Simulation summary

According to r2SCAN+U, MnMg3O4 (I4/mmm) has a free path beyond which half of the heat is carried at 300 K by the Boltzmann equation in r2SCAN+U of 104.8 nm and a share of the heat-carrying phonons' scattering that is by four-phonon collisions at 300 K by the Boltzmann equation in r2SCAN+U of 7.0 %. At the r2SCAN+U level, popovite (Cu5O10As2) shows a free path beyond which half of the heat is carried at 300 K by the Boltzmann equation in r2SCAN+U of 23.5 nm and a share of the heat-carrying phonons' scattering that is by four-phonon collisions at 300 K by the Boltzmann equation in r2SCAN+U of 23.0 %. According to r2SCAN+U, nickel(II) metavanadate (C2/m) has a free path beyond which half of the heat is carried at 300 K by the Boltzmann equation in r2SCAN+U of 10.0 nm and a share of the heat-carrying phonons' scattering that is by four-phonon collisions at 300 K by the Boltzmann equation in r2SCAN+U of 8.0 %. At the r2SCAN+U level, NiSnB2O6 (R-3) shows a free path beyond which half of the heat is carried at 300 K by the Boltzmann equation in r2SCAN+U of 66.7 nm, a share of the heat-carrying phonons' scattering that is by four-phonon collisions at 300 K by the Boltzmann equation in r2SCAN+U of 3.3 % and a share of the lattice thermal conductivity in r2SCAN+U at 300 K that is left in grains of 50 nm of 43.9 %. According to r2SCAN+U, orthorhombic vanadium(III) orthophosphate (Cmcm) has a free path beyond which half of the heat is carried at 300 K by the Boltzmann equation in r2SCAN+U of 45.6 nm and a share of the heat-carrying phonons' scattering that is by four-phonon collisions at 300 K by the Boltzmann equation in r2SCAN+U of 3.5 %. According to r2SCAN+U, ferrous dithionate (P-1) has a free path beyond which half of the heat is carried at 300 K by the Boltzmann equation in r2SCAN+U of 20.3 nm and a share of the heat-carrying phonons' scattering that is by four-phonon collisions at 300 K by the Boltzmann equation in r2SCAN+U of 27.1 %. At the r2SCAN+U level, MoCu3La4O12 (P2_1/m) shows a free path beyond which half of the heat is carried at 300 K by the Boltzmann equation in r2SCAN+U of 20.5 nm and a share of the heat-carrying phonons' scattering that is by four-phonon collisions at 300 K by the Boltzmann equation in r2SCAN+U of 19.1 %. At the r2SCAN+U level, Li3Ni5O10 (P1) shows a free path beyond which half of the heat is carried at 300 K by the Boltzmann equation in r2SCAN+U of 27.0 nm and a share of the heat-carrying phonons' scattering that is by four-phonon collisions in r2SCAN+U at 300 K of 5.79 %.